DFT (r2SCAN) gives ordered YIn1.5Al1.5 [Pmmm, no. 47] a volume of the conventional unit cell (8 atoms) of 174.4 Å³.
r2SCAN+rVV10 gives C6H6S6 [P21/c, no. 14] a cell volume V of 475.2 Å³ and a number of formula units Z of 2.
DFT-LDA gives AlBN2 [P3m1, no. 156] a conventional cell volume (4 atoms) of 31.87 Å³ and a volume per atom of 7.968 Å³.
DFT (PBEsol) predicts that the manganese iron cobalt germanide Mn6Fe2Co3Ge [Amm2, no. 38] has a cell volume V (Z = 2) of 271.6 Å³ and a volume per atom of 11.32 Å³.
DFT (r2SCAN) gives Ni2V2O7 [C2/c] (remark: not the ground state) a cell volume (Z = 4) of 573.8 Å³.
r2SCAN+rVV10 predicts that Sr2TiSiO6 [P212121] has a cell volume V (80 atoms) of 1066 Å³.
DFT (PBEsol) predicts that Pd2PtNi9 intermetallic [P4/mmm, no. 123] has a volume of the conventional unit cell (12 atoms) of 138.9 Å³.
r2SCAN+rVV10 gives Na2NiSe2 [C2/m] a unit cell volume of 439.4 Å³ and a number of formula units Z of 4.